DFT results

When HgCuCs2F6 (I4/mmm) is calculated with r2SCAN, the energy above hull (E_hull) is 0.0 meV per atom, the E_coh is 3.39 eV atom⁻¹, the volumetric mass density is 6.05 g/cm^3 and the DFT+SOC formation energy is -2.288 eV atom⁻¹.

When K2AgF4 (potassium tetrafluoroargentate(II)) (Cmce) is calculated with r2SCAN, the energy above hull (E_hull) is 20 meV per atom, the E_coh is 3.44 eV atom⁻¹ and the volumetric mass density is 3.54 g/cm^3.

We ran r2SCAN on Cr2GaBiS6 (P21/m) and found that its energy above hull (E_hull) is 4 meV per atom, its E_coh is 3.82 eV atom⁻¹, its volumetric mass density is 4.64 g/cm^3 and its DFT+SOC formation energy is -0.809 eV atom⁻¹.

When Ca4GaSb (Pnma) is calculated with r2SCAN, the energy above hull (E_hull) is 0.0 meV per atom, the E_coh is 3.03 eV atom⁻¹, the volumetric mass density is 3.19 g/cm^3 and the DFT+SOC formation energy is -0.746 eV atom⁻¹.